cubic double perovskite La2MnCoO6 (Fm-3m); revPBE; magnetic moment: 5.90 μB/formula unit
Mn2TeSe (P3m1); DFT (PBE) (remark: another spin order may be lower); magnetic moment: 9.83 μB/formula unit
CoFe (Pm-3m); DFT (PBEsol); magnetic moment: 4.41 μB/formula unit
Al(OH)3 (Cm, #8); r²SCAN+rVV10; magnetic moment: 0.00 μB/formula unit
Al3VO7 (R3m, #160); r2SCAN meta-GGA; magnetic moment: 0.00 μB/formula unit
LaAg3O6 (P2_1/m, #11); r2SCAN meta-GGA; magnetic moment: 0.00 μB/formula unit
Fe3Co4Cu (P4/mmm, #123); WC (remark: another spin order may be lower); magnetic moment: 14.09 μB/formula unit
PrAlH6 (R-3m); DFT (PBEsol) (remark: other calculations of this phase find no net moment); magnetic moment: 2.0 μB/formula unit
WMoOBr3Cl4 (P1, #1); r²SCAN+rVV10; magnetic moment: 3.0 μB/formula unit
UTc2Ni (P4/mmm); r2SCAN meta-GGA; magnetic moment: 0.00 μB/formula unit
Zr5ZnSn3 (P63/mcm); r2SCAN meta-GGA; magnetic moment: 0.00 μB/formula unit
Na3Sc2PuS6 (C2/m, #12); r2SCAN meta-GGA; magnetic moment: 0.00 μB/formula unit